DFT results

crystal	method	softest optical mode frequency at q = 0 (negative if unstable) [cm⁻¹]
NbRhSn half-Heusler	HSE	192.7